When AgAuF$_6$ (R$\bar{3}$, rhombohedral) is calculated with r2SCAN with spin–orbit coupling (remark: The undoped crystal's own electrons and holes change the coefficient by 10 μV/K or more up to 10¹⁸ per cm³ at 600 K and up to 10¹⁹ at 900 K, and the second set's often at heavier doping and lower temperature too. Those values hang on the gap, and on giving electrons and holes the same relaxation time. r2SCAN usually makes a gap too narrow. HSE06 gives these bands a gap of 1.39 eV), the S (undoped, 600 K) is 166 μV/K and the S (undoped, 900 K) is 77 μV/K.
When Hf$_2$ZrTi$_3$N$_6$ (C2/m, monoclinic) is calculated with SCAN+rVV10, the volume is 10.6 Å3/atom.